DFT results

Formula	Symmetry	Functional	Result	measured
VMnSe$_{2}$	P$\bar{3}$m1, trigonal	r2SCAN	density 5.71 g cm⁻³; E$_{compound}$ − E$_{competing}$ phases 17 meV per atom; cohesion energy 4.22 eV atom⁻¹	-
InCsH$_{4}$	I4$_{1}$/amd, tetragonal	r2SCAN+rVV10	density 3.50 g cm⁻³; cohesion energy 2.28 eV atom⁻¹	-
RuTiO$_{4}$	P$\bar{4}$2$_{1}$m, tetragonal	r2SCAN+U	density 5.59 g cm⁻³	-
GeSe	Pmn2$_{1}$, orthorhombic	r2SCAN+D4	density 5.29 g cm⁻³; E$_{compound}$ − E$_{competing}$ phases 46 meV per atom	GeSe (orthorhombic, Pnma): density = 5.52 g/cm³
AuLuGe	P6$_{3}$mc, hexagonal	PBEsol	density 12.65 g cm⁻³; density of states at the Fermi level 0.14 per eV per atom	-
Ga$_{2}$Rh$_{3}$Na	P6/mmm, hexagonal	r2SCAN	density 7.72 g cm⁻³; cohesion energy 4.17 eV atom⁻¹; density of states at the Fermi level 0.486 per eV per atom	-
PtP$_{2}$H$_{2}$	P$\bar{3}$m1, trigonal	r2SCAN+rVV10	density 6.37 g cm⁻³; cohesion energy 3.80 eV atom⁻¹	-
Ir$_{2}$N	Fm$\bar{3}$m, cubic	PBEsol	density 17.72 g cm⁻³; average nearest-neighbor distance ⟨d$_{NN}$⟩ 2.297 angstrom; length of lattice vector a 5.305 angstrom; ⟨d⟩ from the N site to its 8 NNs 2.297 angstrom	-
Nb$_{5}$TaTe$_{4}$	Cmmm, orthorhombic	r2SCAN+rVV10	density 8.52 g cm⁻³; E$_{compound}$ − E$_{competing}$ phases 13 meV per atom; cohesion energy 5.63 eV atom⁻¹; density of states at the Fermi level 0.50 per eV per atom	-
m-Ni$_{4}$B$_{3}$	-	r2SCAN	density 7.60 g cm⁻³; E$_{compound}$ − E$_{competing}$ phases -16 meV per atom; cohesion energy 5.59 eV atom⁻¹; density of states at the Fermi level 0.39 per eV per atom	density = 7.43 g/cm³ (monoclinic, theoretical density from lattice)
MoVHf	Imma, orthorhombic	PBE	density 10.49 g cm⁻³; E$_{compound}$ − E$_{competing}$ phases -59 meV per atom; cohesion energy 6.18 eV atom⁻¹; density of states at the Fermi level 1.18 per eV per atom	-
CeCaS$_{2}$	R$\bar{3}$m, rhombohedral	PBE	density 4.31 g cm⁻³; E$_{compound}$ − E$_{competing}$ phases 72 meV per atom; cohesion energy 5.14 eV atom⁻¹; density of states at the Fermi level 1.19 per eV per atom	-
1T-NiTe2	P-3m1	r2SCAN+rVV10	density 7.70 g cm⁻³; cohesion energy 3.55 eV atom⁻¹; density of states at the Fermi level 0.52 per eV per atom	density = 7.52 g/cm³ (CdI2 type, X-ray density, second preparation, X-ray powder diffraction)
NaAlBr4	I41/a	r2SCAN	density 2.97 g cm⁻³; E$_{compound}$ − E$_{competing}$ phases 33 meV per atom; cohesion energy 3.13 eV atom⁻¹	-
AuKTe	P6$_{3}$/mmc, hexagonal	r2SCAN+rVV10	density 6.64 g cm⁻³; E$_{compound}$ − E$_{competing}$ phases -46 meV per atom; cohesion energy 3.14 eV atom⁻¹; density of states at the Fermi level 0.019 per eV per atom	-
PtY	Pm$\bar{3}$m, cubic	PBE	density 11.00 g cm⁻³; cohesion energy 6.06 eV atom⁻¹; density of states at the Fermi level 0.54 per eV per atom	-
ScBaO$_{2}$F	P4/mmm, tetragonal	r2SCAN	density 5.37 g cm⁻³; cohesion energy 6.24 eV atom⁻¹	-
wolframite-type WNiO$_{4}$	-	r2SCAN+U	density 7.91 g cm⁻³; E$_{compound}$ − E$_{competing}$ phases -62 meV per atom	-
Pt$_{7}$Sc$_{14}$Sm$_{12}$	Fm$\bar{3}$, cubic	r2SCAN	density 7.70 g cm⁻³; density of states at the Fermi level 0.80 per eV per atom	-
RbHSe·H$_{2}$O	Cmc2$_{1}$, orthorhombic	r2SCAN+rVV10	density 2.92 g cm⁻³; E$_{compound}$ − E$_{competing}$ phases 17 meV per atom; cohesion energy 3.16 eV atom⁻¹	-
Pr2O3	Ia-3	r2SCAN	density 6.16 g cm⁻³; E$_{compound}$ − E$_{competing}$ phases -447 meV per atom	density = 6.32 g/cm³ (cubic, theoretical density)
Lu3AuO	Pm-3m	r2SCAN	density 12.87 g cm⁻³; E$_{compound}$ − E$_{competing}$ phases 146 meV per atom; cohesion energy 5.42 eV atom⁻¹; density of states at the Fermi level 0.51 per eV per atom	-
ZnLiP	P4/nmm, tetragonal	r2SCAN	density 3.54 g cm⁻³; cohesion energy 2.74 eV atom⁻¹	-
Y2Co9Ni6Cu2	C2/m	r2SCAN	density 8.25 g cm⁻³; cohesion energy 4.66 eV atom⁻¹; density of states at the Fermi level 0.76 per eV per atom	-